Simulation summary

Crystal; Space group; Case; Theory; Remark; Result
ordered Cd0.5Zn0.5S0.25Se0.75; R3m, No. 160; -; HSE12s; -; theoretical smallest direct gap 1.735 eV
NaCaLaBr6; P3; -; r2SCAN; -; theoretical smallest direct gap 3.665 eV
SrSeO4 (strontium selenate); I4_1/a, No. 88; -2.25% biaxial strain in the (001) plane; LDA; -; theoretical smallest direct gap 3.776 eV
Hf1 K2 Se4 Sn1; P2/m, No. 10; +3.38% shear strain between [100] and [010]; HISS+SOC; -; "theoretical smallest direct gap 0.881 eV; energy relative to the unstrained cell 3.220 meV/atom; shear stress 1.082 GPa"
ordered Sr0.5Ca0.5InAlTe4; P422, No. 89; -; HSE06; -; "theoretical smallest direct gap 1.700 eV; hole mass (harmonic mean over directions) 0.534 m_e"
Te3 Ti2; C2/m, No. 12; -; HISS; doubtful; theoretical smallest direct gap 0.275 eV
ordered Cs0.5K0.5NbO3; Amm2, No. 38; on the lattice of RbKNb2O6; SCAN0; -; theoretical smallest direct gap 5.254 eV
C4H5N3S; P-1, No. 2; -; HSE06+D3(BJ); -; theoretical smallest direct gap 5.050 eV